At the DD-RSH-CAM level, Sn_Bi in InBi3O6 (space group R-3, No. 148) shows an ε(+1/-1) − E_v of 2.67 eV and an E_c − ε(+1/-1) of 1.33 eV.

At the r²SCAN level, GaAu3Mg (space group Pmmn, No. 59) shows a ρλ along the worst axis of 13.6 ×10⁻¹⁶ Ω m².

According to r²SCAN, BeMgSi2As4 (space group I-4, No. 82) (at 600 K) has an ω at 50% κ_ph accumulation of 61 cm⁻¹ and an ω at 90% κ_ph accumulation of 131 cm⁻¹.

At the r²SCAN level, the Mo2C/InAs(100) metal-semiconductor junction shows an interfacial energy σ of 1.30 J m-2.